We ran r2SCAN on Na2SrAg2As2 [R-3m] and found that its energy above hull (E_hull) is 32 meV atom⁻¹, its crystal binding energy relative to isolated atoms is 2.84 eV/atom, its total DOS at the Fermi energy is 0.005 per eV per atom, its band value of the electronic specific heat coefficient is 0.084 mJ/(mol K²) and its volumetric mass density is 5.16 g/cm3.
We ran r2SCAN on Zr3IrAl3 [#63] and found that its energy above hull (E_hull) is 116 meV atom⁻¹, its crystal binding energy relative to isolated atoms is 5.66 eV/atom, its total DOS at the Fermi energy is 0.57 per eV per atom, its band value of the electronic specific heat coefficient is 9.31 mJ/(mol K²), its volumetric mass density is 6.98 g/cm3 and its SOC-corrected formation energy is -0.658 eV/atom.
When La4CoInSn [#63] is calculated with r2SCAN, the energy above hull (E_hull) is 96 meV atom⁻¹, the crystal binding energy relative to isolated atoms is 4.18 eV/atom, the total DOS at the Fermi energy is 0.75 per eV per atom, the band value of the electronic specific heat coefficient is 12.32 mJ/(mol K²), the volumetric mass density is 6.32 g/cm3 and the SOC-corrected formation energy is -0.454 eV/atom.
When Zr4MnFe3 [P4/mmm] is calculated with r2SCAN, the energy above hull (E_hull) is 120 meV atom⁻¹, the crystal binding energy relative to isolated atoms is 5.02 eV/atom, the total DOS at the Fermi energy is 0.97 per eV per atom, the band value of the electronic specific heat coefficient is 18.32 mJ/(mol K²) and the volumetric mass density is 7.12 g/cm3.
We ran r2SCAN on Mg6Rh2Ir [#164] and found that its energy above hull (E_hull) is 63 meV atom⁻¹, its crystal binding energy relative to isolated atoms is 3.49 eV/atom, its total DOS at the Fermi energy is 0.32 per eV per atom, its band value of the electronic specific heat coefficient is 6.84 mJ/(mol K²), its volumetric mass density is 6.08 g/cm3 and its SOC-corrected formation energy is -0.335 eV/atom.
When ordered CaCuSb0.5As0.5 [#187] is calculated with r2SCAN, the energy above hull (E_hull) is 26 meV atom⁻¹, the crystal binding energy relative to isolated atoms is 3.74 eV/atom, the total DOS at the Fermi energy is 0.03 per eV per atom, the band value of the electronic specific heat coefficient is 0.21 mJ/(mol K²), the volumetric mass density is 5.16 g/cm3 and the SOC-corrected formation energy is -0.842 eV/atom.
When La2NiRh [P21/m] is calculated with r2SCAN, the energy above hull (E_hull) is 8 meV atom⁻¹, the crystal binding energy relative to isolated atoms is 5.02 eV/atom, the total DOS at the Fermi energy is 0.60 per eV per atom, the band value of the electronic specific heat coefficient is 5.64 mJ/(mol K²) and the volumetric mass density is 7.86 g/cm3.
We ran r2SCAN on Ca2GaAl7 [P4mm] and found that its energy above hull (E_hull) is 0.0 meV atom⁻¹, its crystal binding energy relative to isolated atoms is 3.48 eV/atom, its total DOS at the Fermi energy is 0.30 per eV per atom, its band value of the electronic specific heat coefficient is 7.0 mJ/(mol K²) and its volumetric mass density is 2.72 g/cm3.
When LiCo5Se8 [#216] is calculated with r2SCAN, the energy above hull (E_hull) is 18 meV atom⁻¹, the crystal binding energy relative to isolated atoms is 3.68 eV/atom, the total DOS at the Fermi energy is 0.31 per eV per atom, the band value of the electronic specific heat coefficient is 10.1 mJ/(mol K²) and the volumetric mass density is 6.14 g/cm3.
When LaRhBi2 [#139] is calculated with r2SCAN+rVV10, the energy above hull (E_hull) is 31 meV atom⁻¹, the crystal binding energy relative to isolated atoms is 4.51 eV/atom, the total DOS at the Fermi energy is 0.65 per eV per atom, the band value of the electronic specific heat coefficient is 6.12 mJ/(mol K²), the volumetric mass density is 10.32 g/cm3 and the SOC-corrected formation energy is -0.700 eV/atom.
When A-site-ordered perovskite TmCu3Mn4O12 is calculated with r2SCAN+U, the energy above hull (E_hull) is 12 meV atom⁻¹, the total DOS at the Fermi energy is 0.14 per eV per atom, the band value of the electronic specific heat coefficient is 6.8 mJ/(mol K²), the volumetric mass density is 6.75 g/cm3 and the M_tot (excl. 4f) is 10.00 μB per formula unit.
When Ba2RhCu [#194] is calculated with r2SCAN+rVV10, the energy above hull (E_hull) is 0.0 meV atom⁻¹, the crystal binding energy relative to isolated atoms is 3.77 eV/atom, the total DOS at the Fermi energy is 0.31 per eV per atom, the band value of the electronic specific heat coefficient is 2.88 mJ/(mol K²) and the volumetric mass density is 5.32 g/cm3.
When Y2Rh3CuGe4 [#115] is calculated with r2SCAN, the energy above hull (E_hull) is 82 meV atom⁻¹, the crystal binding energy relative to isolated atoms is 5.17 eV/atom, the total DOS at the Fermi energy is 0.55 per eV per atom, the band value of the electronic specific heat coefficient is 13.0 mJ/(mol K²) and the volumetric mass density is 7.98 g/cm3.
We ran r2SCAN on ZnGaAl4 [P21/m] and found that its energy above hull (E_hull) is 54 meV atom⁻¹, its crystal binding energy relative to isolated atoms is 3.06 eV/atom, its total DOS at the Fermi energy is 0.35 per eV per atom, its band value of the electronic specific heat coefficient is 4.86 mJ/(mol K²) and its volumetric mass density is 4.23 g/cm3.
We ran r2SCAN on TlCuMnS3 [#11] and found that its energy above hull (E_hull) is 38 meV atom⁻¹, its crystal binding energy relative to isolated atoms is 3.59 eV/atom, its total DOS at the Fermi energy is 0.32 per eV per atom, its band value of the electronic specific heat coefficient is 4.44 mJ/(mol K²), its volumetric mass density is 5.69 g/cm3 and its SOC-corrected formation energy is -0.555 eV/atom.
When AmOBr3 [#12] is calculated with r2SCAN+rVV10, the energy above hull (E_hull) is 238 meV atom⁻¹, the crystal binding energy relative to isolated atoms is 3.44 eV/atom, the total DOS at the Fermi energy is 0.63 per eV per atom, the band value of the electronic specific heat coefficient is 7.40 mJ/(mol K²), the volumetric mass density is 6.08 g/cm3 and the SOC-corrected formation energy is -1.543 eV/atom.
When AgScTe2O8 [#65] is calculated with r2SCAN, the energy above hull (E_hull) is 97 meV atom⁻¹, the crystal binding energy relative to isolated atoms is 4.27 eV/atom, the total DOS at the Fermi energy is 0.04 per eV per atom, the band value of the electronic specific heat coefficient is 1.1 mJ/(mol K²), the volumetric mass density is 5.89 g/cm3 and the SOC-corrected formation energy is -1.411 eV/atom.
When YIn2 [#141] is calculated with r2SCAN, the energy above hull (E_hull) is 26 meV atom⁻¹, the crystal binding energy relative to isolated atoms is 3.54 eV/atom, the total DOS at the Fermi energy is 0.58 per eV per atom, the band value of the electronic specific heat coefficient is 4.08 mJ/(mol K²) and the volumetric mass density is 6.94 g/cm3.
When W2Cr3Si [#166] is calculated with r2SCAN, the energy above hull (E_hull) is 80 meV atom⁻¹, the crystal binding energy relative to isolated atoms is 5.20 eV/atom, the total DOS at the Fermi energy is 0.81 per eV per atom, the band value of the electronic specific heat coefficient is 11.40 mJ/(mol K²), the volumetric mass density is 11.87 g/cm3 and the SOC-corrected formation energy is -0.020 eV/atom.
We ran r2SCAN+rVV10 on Ba3GaAs [#12] and found that its energy above hull (E_hull) is 84 meV atom⁻¹, its crystal binding energy relative to isolated atoms is 3.36 eV/atom, its total DOS at the Fermi energy is 0.21 per eV per atom, its band value of the electronic specific heat coefficient is 2.50 mJ/(mol K²) and its volumetric mass density is 4.94 g/cm3.
We ran r2SCAN on Pr2AlGe6 [#12] and found that its energy above hull (E_hull) is 19 meV atom⁻¹, its total DOS at the Fermi energy is 0.24 per eV per atom, its band value of the electronic specific heat coefficient is 5.13 mJ/(mol K²) and its volumetric mass density is 6.39 g/cm3.
We ran r2SCAN on VFe5Al2 [#139] and found that its energy above hull (E_hull) is 92 meV atom⁻¹, its crystal binding energy relative to isolated atoms is 4.53 eV/atom, its total DOS at the Fermi energy is 0.60 per eV per atom, its band value of the electronic specific heat coefficient is 11.36 mJ/(mol K²) and its volumetric mass density is 6.38 g/cm3.
We ran r2SCAN on La2NiRhSi4 [Amm2] and found that its energy above hull (E_hull) is 51 meV atom⁻¹, its crystal binding energy relative to isolated atoms is 5.44 eV/atom, its total DOS at the Fermi energy is 0.50 per eV per atom, its band value of the electronic specific heat coefficient is 9.44 mJ/(mol K²) and its volumetric mass density is 6.16 g/cm3.
When MgCo3Ga2 [P4/mmm] is calculated with r2SCAN, the energy above hull (E_hull) is 102 meV atom⁻¹, the crystal binding energy relative to isolated atoms is 3.66 eV/atom, the total DOS at the Fermi energy is 0.37 per eV per atom, the band value of the electronic specific heat coefficient is 5.22 mJ/(mol K²) and the volumetric mass density is 7.55 g/cm3.
We ran r2SCAN on Ti6Rh5Pt [Immm] and found that its energy above hull (E_hull) is 30 meV atom⁻¹, its crystal binding energy relative to isolated atoms is 5.90 eV/atom, its total DOS at the Fermi energy is 0.91 per eV per atom, its band value of the electronic specific heat coefficient is 25.7 mJ/(mol K²), its volumetric mass density is 9.29 g/cm3 and its SOC-corrected formation energy is -0.814 eV/atom.
When Zr6CoBi2 [#189] is calculated with r2SCAN, the energy above hull (E_hull) is 0.0 meV atom⁻¹, the crystal binding energy relative to isolated atoms is 5.22 eV/atom, the total DOS at the Fermi energy is 0.66 per eV per atom, the band value of the electronic specific heat coefficient is 13.86 mJ/(mol K²), the volumetric mass density is 8.57 g/cm3 and the SOC-corrected formation energy is -0.375 eV/atom.
When SrAu2 [#191] is calculated with r2SCAN, the energy above hull (E_hull) is 0.0 meV atom⁻¹, the crystal binding energy relative to isolated atoms is 3.67 eV/atom, the total DOS at the Fermi energy is 0.29 per eV per atom, the band value of the electronic specific heat coefficient is 2.04 mJ/(mol K²), the volumetric mass density is 10.47 g/cm3 and the SOC-corrected formation energy is -0.779 eV/atom.
We ran r2SCAN on Pd14CuAs [#38] and found that its energy above hull (E_hull) is 51 meV atom⁻¹, its crystal binding energy relative to isolated atoms is 4.08 eV/atom, its total DOS at the Fermi energy is 1.16 per eV per atom, its band value of the electronic specific heat coefficient is 43.8 mJ/(mol K²) and its volumetric mass density is 11.41 g/cm3.
When TaW3 [P4/mmm] is calculated with r2SCAN, the energy above hull (E_hull) is 8 meV atom⁻¹, the crystal binding energy relative to isolated atoms is 8.05 eV/atom, the total DOS at the Fermi energy is 0.33 per eV per atom, the band value of the electronic specific heat coefficient is 3.08 mJ/(mol K²), the volumetric mass density is 18.64 g/cm3 and the SOC-corrected formation energy is -0.089 eV/atom.
When Sr3MgIn [#63] is calculated with r2SCAN, the energy above hull (E_hull) is 45 meV atom⁻¹, the crystal binding energy relative to isolated atoms is 2.16 eV/atom, the total DOS at the Fermi energy is 0.66 per eV per atom, the band value of the electronic specific heat coefficient is 7.80 mJ/(mol K²) and the volumetric mass density is 3.44 g/cm3.
When NbPt2Cu [Pmmn] is calculated with r2SCAN, the energy above hull (E_hull) is 0.0 meV atom⁻¹, the crystal binding energy relative to isolated atoms is 6.03 eV/atom, the total DOS at the Fermi energy is 0.42 per eV per atom, the band value of the electronic specific heat coefficient is 4.00 mJ/(mol K²), the volumetric mass density is 15.27 g/cm3 and the SOC-corrected formation energy is -0.593 eV/atom.
We ran r2SCAN on La2Pt3SnSi4 [#115] and found that its energy above hull (E_hull) is 52 meV atom⁻¹, its crystal binding energy relative to isolated atoms is 5.67 eV/atom, its total DOS at the Fermi energy is 0.25 per eV per atom, its band value of the electronic specific heat coefficient is 6.0 mJ/(mol K²), its volumetric mass density is 9.49 g/cm3 and its SOC-corrected formation energy is -0.978 eV/atom.